{"formula": "C13H10N2O4", "sg": "P-1, triclinic", "xc": "r2SCAN+rVV10 shifted to the HSE06 gap", "refractive index at long wavelengths": 1.87, "electronic permittivity": 3.49, "refractive index at 589 nm": 1.95, "birefringence at long wavelengths": 0.293, "birefringence at 589 nm": 0.347, "Abbe number": 13}
{"formula": "C7H3AgN2O2S", "sg": "P21/c, monoclinic", "xc": "r2SCAN+rVV10 shifted to the HSE06 gap", "refractive index at long wavelengths": 2.01, "electronic permittivity": 4.02, "refractive index at 589 nm": 2.09, "birefringence at long wavelengths": 0.557, "birefringence at 589 nm": 0.635, "Abbe number": 15}